Crystal, Space group, System, Functional, Result
K2ZnPbO4, P2/m, on the lattice of K2CdPbO4, SevenNet-l3i5 (machine-learned potential), lowest zone-center optical phonon frequency (negative if imaginary) 50.79 cm-1
Ba3Ag2In3, C2/m, -, r2SCAN, DOS(E_F) 0.65 per eV per atom
Li20Ni6N9, P-62m, "double counting: fixed, bands: r2scan, kelvin: 600", "r2SCAN+DMFT at 600 K with a fixed double counting, paramagnetic", PM-state E_gap (DMFT) 0.0 eV; largest long-lived local moment along one axis in paramagnetic DMFT 0.47 μB; maximum root-mean-square z component of the instantaneous local moment in DMFT 1.11 μB
ScCd2, P6/mmm, -, HSE12s, lowest zone-center optical phonon frequency (negative if imaginary) 59.88 cm-1
Zr2AlSi2, C2/c, -, r2SCAN, plasma frequency 3.91 eV; √⟨v_F²⟩ 4.88 ×10⁵ m/s; figure of merit ρ_0λ 16.5 ×10⁻¹⁶ Ω m²; min. plasma freq. 3.64 eV; largest principal value of ω_p 4.18 eV; ρ × λ (best axis) 14.6 ×10⁻¹⁶ Ω m²
LaNi2Rh3, P6/mmm, -, r2SCAN, modulus of rigidity 73.7 GPa; elastic modulus 194 GPa; Poisson ratio 0.32; calculated density 9.78 g/cm^3; bulk modulus B 176 GPa; A_U 0.09
Sc6AgGa5, Cmmm, -, r2SCAN, electron occupation of the 4p subshell per gallium atom 2.5; occupied Ga 4p band centre relative to E_F -2.50 eV
TaPd8, I4/mmm, -, PBEsol, elastic stiffness c33 272.5 GPa; elastic stiffness c44 109.6 GPa; VRH Poisson's ratio 0.343; longitudinal wave velocity of the polycrystalline aggregate 4.945 km/s; transverse acoustic velocity v_T in polycrystalline form 2.417 km/s; elastic Debye temperature θ_D 329.9 K